Simulation summary

compound	space group	theory	remark	result
HfMoSn2S8	C2/m	r²SCAN	-	unit cell volume 554.8 Å³; number of atoms in the cell 24
ZrAsSe	C2/m, no. 12	r²SCAN	-	unit cell volume 247.9 Å³; number of formula units Z 4
WCoCuAl	P4mm, no. 99	EAM (force field)	doubtful: it relaxed to a cell whose proportions differ from the given one's by over 8%	unit cell volume 55.51 Å³; number of atoms in the cell 4; volume per atom 13.88 Å³
KN$_{3}$	R$\bar{3}$m, no. 166	HSEsol	-	unit cell volume (hexagonal axes, 12 atoms) 240.2 Å³; volume per atom 20.02 Å³
NbVO$_{4}$	Pbcn, no. 60	HSE	-	unit cell volume (24 atoms) 256.8 Å³
LiZnCdGaSe$_{4}$	I$\bar{4}$, no. 82	r²SCAN	-	unit cell volume 391.3 Å³; number of atoms in the cell 16
Rb$_{3}$Ce(PO$_{4}$)$_{2}$	P$\bar{3}$m1, no. 164	r2SCAN+U	-	unit cell volume 240.1 Å³; number of atoms in the cell 14
MoRu$_{3}$Al$_{2}$	P4/mmm, no. 123	SevenNet-l3i5 (machine-learned potential)	-	unit cell volume (Z = 1) 85.76 Å³
AgAl$_{5}$S$_{8}$	F$\bar{4}$3m, no. 216	GGA-PBE	-	unit cell volume 1058 Å³; number of formula units Z 4
orthorhombic ZrTiP₂Cl₂	No. 25	PBE+D3(BJ)	-	unit cell volume (6 atoms) 128.5 Å³
PdPb$_{2}$	I4/mcm, no. 140	AM05	-	unit cell volume 275.4 Å³; number of formula units Z 4
monoclinic Na₂ZrGeSe₄	#15	r2SCAN+rVV10	-	unit cell volume (32 atoms) 743.4 Å³